Calculated properties

1. KNbI3Cl3 in R3m: r2SCAN+rVV10 average K Bader charge 0.90 e, average Nb Bader charge 2.15 e, average I Bader charge -0.43 e, average Cl Bader charge -0.58 e
2. lithium plutonium fluoride Li2PuF8 in I4/mmm: r2SCAN+U average Li Bader charge 0.94 e, average Pu Bader charge 3.07 e, average F Bader charge -0.62 e